Computed values

- RbNa2Bi (space group Fm-3m): SevenNet-0 (machine-learned potential) conventional cell volume (Z = 4) 532.1 Å³, volume per atom 33.25 Å³
- tetragonal LaAgF4 (space group P4/mmm, No. 123): PET-MAD-S 1.6 (machine-learned potential) unit-cell volume 94.92 Å³, number of formula units Z 1
- tetragonal InAlSb2 (space group P-4m2, No. 115): PET-OMat-S (machine-learned potential) volume of the unit cell 132.8 Å³, number of formula units Z 1
- zinc-blende indium nitride: revPBE conventional cell volume (Z = 4) 134.0 Å³
- LiGdHg22Cd8S32 (space group P1): r2SCAN+rVV10 volume of the conventional unit cell 1626 Å³, number of atoms in the cell 64
- monoclinic ZnFeIn2Ga2O7N (space group Cm, No. 8): r2SCAN+U unit cell volume (Z = 2) 324.2 Å³
- tetragonal V4Re3 (space group I4/mmm, No. 139): DFT-r2SCAN conventional cell volume 192.5 Å³, number of formula units Z 2, volume per atom 13.75 Å³
- ScAsS (space group P3m1): DFT-r2SCAN volume of the conventional unit cell (9 atoms) 201.3 Å³
- monoclinic Ca3Mg3N4 (space group C2, No. 5): r2SCAN+D4 volume of the conventional unit cell (Z = 2) 299.6 Å³
- hexagonal Mg3InN3 (space group P63/mmc, No. 194): DFT-PBEsol unit cell volume 203.4 Å³, number of atoms in the cell 14
- tetragonal ZrGaAlSi (space group I4/mmm, No. 139): DFT-r2SCAN unit cell volume 266.4 Å³, number of atoms in the cell 16
- tetragonal In3GaSe4 (space group I-42m, No. 121): DFT-r2SCAN unit cell volume 435.7 Å³, number of formula units Z 2, volume per atom 27.23 Å³